First-principles data

Task: estimate the r²SCAN result for orthorhombic In5Pt2Y (space group Immm).
Answer: cell volume 355.4 Å³, number of formula units Z 2 and volume per atom 22.21 Å³

Task: estimate the r²SCAN result for tetragonal Ag4Nb (space group I4/m).
Answer: unit-cell volume 172.5 Å³ and number of atoms in the cell 10